Calculated properties

## Cs2NiVBr6 (Fm-3m)
r2SCAN+U+rVV10 results
unit-cell volume: 1166 Å³
number of atoms in the cell: 40
volume per atom: 29.14 Å³

## Sn2HfTe6 (C2/m)
rVV10 results
unit cell volume (18 atoms): 589.7 Å³

## TiSiC2 (P63mc)
PBEsol results
volume of the unit cell: 92.45 Å³
number of atoms in the cell: 8

## KAlS2 (C2/c)
PBEsol+D3(BJ) results
unit cell volume: 385.6 Å³
number of formula units Z: 4

## Rb3Sc2UTe6 (C2/m)
r2SCAN+rVV10 results
cell volume (24 atoms): 850.8 Å³

## Te2Se (R3m)
rev-vdW-DF2 results
volume of the unit cell (hexagonal axes): 277.7 Å³
number of formula units Z: 3

## Zn3CdAt8 (P-3m1)
HSE06+D3 results
unit cell volume: 438.3 Å³
number of formula units Z: 1

## Ti4MoAl5 (P4/m)
r2SCAN results
cell volume V (10 atoms): 158.3 Å³

## In2TaNbO8 (P2)
MACE-MPA-0+D3(BJ) (machine-learned potential) results
unit-cell volume: 148.4 Å³
number of formula units Z: 1
volume per atom: 12.37 Å³

## GaZn2Ge (R3m)
LDA results
conventional cell volume (hexagonal axes, 12 atoms): 205.0 Å³

## Li15CuAl16O32 (P2)
HSE06 results
unit cell volume (64 atoms): 671.4 Å³

## In3AlSb4 (Amm2)
HISS results
unit cell volume (16 atoms): 527.1 Å³

## Cs2Zn2STe2 (C2/m)
r2SCAN+D4 results
volume of the unit cell (14 atoms): 471.5 Å³

## InScAl3N5 (R3m)
PET-MAD-S 1.6 (machine-learned potential) results
unit cell volume (hexagonal axes, 30 atoms): 366.5 Å³

## Ca2Ni4AgSb3 (P-4m2)
r2SCAN results
cell volume V (10 atoms): 190.6 Å³
volume per atom: 19.06 Å³

## ZnGeN2 (R3m)
PET-MAD-S 1.6 (machine-learned potential) results
cell volume (hexagonal axes): 138.2 Å³
number of atoms in the cell: 12
volume per atom: 11.52 Å³